Crystal, Symmetry, Functional, Result
monoclinic SrYAgSe₃, P2₁/m, r²SCAN+rVV10, "rms displacement at 298 K (Y, a) 0.092 Å; rms displacement at 298 K (Y, b) 0.083 Å; rms displacement at 298 K (Y, c) 0.096 Å; rms displacement at 298 K (Se, a) 0.102 Å; rms displacement at 298 K (Se, b) 0.093 Å; rms displacement at 298 K (Se, c) 0.096 Å"
monoclinic Cs₃K₃H₄F₂, C2, hybrid DFT (HSE06), volume 26.4 Å³ per atom
tetragonal Pd₁₄SnTe, P4/mmm, DFT (r2SCAN), plasma frequency 3.55 eV; rms Fermi velocity 3.15 ×10⁵ m/s; resistivity times mean free path 14.1 ×10⁻¹⁶ Ω m²; lowest plasma frequency 3.42 eV; highest plasma frequency 3.80 eV; resistivity times mean free path along best axis 12.4 ×10⁻¹⁶ Ω m²
monoclinic MgNiGe₂O₆, P2₁/c, r²SCAN+U, energy above hull 25 meV/atom; density 4.81 g/cm³
SrAl₄O₇(001) [C2/c] deposited on BPO₄(100) [I4̄], -, r²SCAN+rVV10, shortest distance across 1.41 Å; interface dipole -2.20 eV
ErPdGa, Pnma, hybrid DFT (HSE06), net moment 1.03 μB per atom
tetragonal BaCrPdAs₂, I4̄m2, DFT (r2SCAN), "electrons per atom (filled shells, Ba 5p) 6.0; band centre from the Fermi level (filled shells, Ba 5p) -14.05 eV; electrons per atom (filled shells, Cr 3d) 5.0; band centre from the Fermi level (filled shells, Cr 3d) -2.14 eV; electrons per atom (filled shells, Pd 4d) 9.3; band centre from the Fermi level (filled shells, Pd 4d) -3.52 eV"
monoclinic C₈H₁₂CdN₆S₄, P2₁/c, r²SCAN+rVV10, field gradient Vzz (Cd) -6.75 ×10²¹ V/m²; field gradient's asymmetry (Cd) 0.51